Computed values

1. Pt₅Ni₂RuTi₂ (P4/mmm): r²SCAN+rVV10 cell volume V 140.5 Å³, number of atoms in the cell 10
2. InPS4 (I-4): HSEsol cell volume V 288.1 Å³, number of atoms in the cell 12
3. La₂SrH₈ (I4/mmm): HSE06 cell volume V (Z = 2) 266.0 Å³
4. AlPdTa₆ (Pm3̄): r²SCAN+rVV10 cell volume V (8 atoms) 137.0 Å³
5. Mg3Tb (Fm-3m): MACE-MPA-0 (machine-learned potential) cell volume V (16 atoms) 391.4 Å³, volume per atom 24.46 Å³
6. Cd₄S₃Se (P3m1): GGA-PBEsol cell volume V 205.1 Å³, number of atoms in the cell 8
7. Ag2ZnSnS4 (I-42m): GGA-PBEsol cell volume V 357.8 Å³, number of formula units Z 2
8. AlPt₂MgCd (I4̄m2): GGA-PBEsol cell volume V 177.4 Å³, number of formula units Z 2
9. CaSrP₂ (P6̄2m): HSE06 cell volume V (12 atoms) 314.3 Å³
10. Ga₂In₂PSb₃ (R3̄m): r²SCAN+D3(BJ)-ATM cell volume V (hexagonal axes, 24 atoms) 567.8 Å³
11. scheelite-type sodium metaperiodate: GGA-PBEsol cell volume V 336.2 Å³, number of formula units Z 4
12. ScBSb2 (Amm2): CHGNet 0.3.0 (machine-learned potential) cell volume V (Z = 8) 703.9 Å³
13. CoRu₃NbTi₃ (Amm2): MACE-MPA-0 (machine-learned potential) cell volume V 234.2 Å³, number of formula units Z 2
14. TlBiF4 (P21): r²SCAN cell volume V 194.6 Å³, number of formula units Z 2
15. V₂AlScO₈ (I4̄m2): GGA-PBEsol cell volume V (24 atoms) 261.4 Å³
16. GaSrH₅ (R3̄c): r²SCAN+rVV10 cell volume V (hexagonal axes, Z = 6) 451.1 Å³, volume per atom 10.74 Å³